r²SCAN+rVV10 gives LiBaAgSe2 (space group P3m1) a heat of formation of -1.40 eV per atom.